Simulation summary

the RPA on a reaction (on r2SCAN's orbitals, with some energies from r2SCAN) run on ZrSnO4 (Cmmm) (remark: from its rivals) finished: mean voltage with Li down to 1.5 V by the RPA = 1.83 V